crystal & space group & case & theory & Sommerfeld coefficient γ [mJ/(mol K²)] & experimental value \\
\hline
titanium indium oxide (Ti$_{3}$InO) & Cmcm & - & PBEsol+DMFT & 9.705 & - \\
OsPdBi & F-43m & - & PBEsol+DMFT & 4.422 & - \\
Rh7Au2 & P-31m & - & PBEsol+DMFT & 49.428 & - \\
Mo$_{2}$Si$_{3}$C$_{5}$ & R3m & uniaxially strained by -1.5% along [0001] & PBEsol+DMFT & 7.12 & - \\
NbWS$_{3}$Se & P2$_{1}$/m & - & PBEsol+DMFT & 5.970 & - \\
scandium molybdenum arsenide (Sc$_{6}$MoAs$_{2}$) & P$\bar{6}$2m & - & PBEsol+DMFT & 11.907 & - \\
CrB$_{2}$ (chromium diboride) & R$\bar{3}$m & (10$\bar{1}$0) plane strained biaxially by +2.4% & PBEsol+DMFT & 3.867 & unstrained CrB2 (P6/mmm): Sommerfeld coefficient = 13.59 mJ/(mol K²) \\
HfNb$_{2}$Mo intermetallic & Immm & - & PBEsol+DMFT & 11.008 & - \\
Mg$_{2}$Ru$_{2}$Ga$_{3}$ intermetallic & C2/m & - & PBEsol+DMFT & 10.311 & - \\
NiAuPb$_{2}$ intermetallic & P$\bar{3}$m1 & (10$\bar{1}$0) plane strained biaxially by -2.4% & PBEsol+DMFT & 5.596 & - \\
MoV$_{4}$ intermetallic & I4/m & in the unit cell of MoFe$_{4}$ & PBEsol+DMFT & 18.145 & - \\
Cr2Ir3Rh9Pd2 & Fmm2 & - & PBEsol+DMFT & 60.72 & - \\